{"formula": "ternary skutterudite Rh₂Ge₃Se₃", "sg": "R3̄", "case": "(112̄0) surface, top layer a half-occupied layer of Rh₄Ge₂Se₂, then Ge₂Se₂", "xc": "r²SCAN", "directionally averaged tensile surface stress [N/m]": 0.2}
{"formula": "YSc₄O", "sg": "Cmcm", "case": "(021) surface, top layer Sc, then Sc and ScO", "xc": "r²SCAN", "directionally averaged tensile surface stress [N/m]": 1.0}
{"formula": "Pd2Sb", "sg": "Cmc21", "case": "(130) surface, ending in Pd over Sb, Sb, Pd and Pd", "xc": "r²SCAN", "directionally averaged tensile surface stress [N/m]": 0.5}
{"formula": "RhGe", "sg": "Pnma", "case": "(001) surface, ending in Ge over Rh", "xc": "r²SCAN", "directionally averaged tensile surface stress [N/m]": -0.6}